DFT-r2SCAN predicts that WB2 (tungsten diboride) in R-3m, rhombohedral (remark: without LO-TO splitting) has a top zone-centre optical mode of 916 cm-1. HISS predicts that TiRhAl2 in I4/mmm, tetragonal (4.5 GPa) (remark: without LO-TO splitting) has a top zone-centre optical mode of 363 cm-1.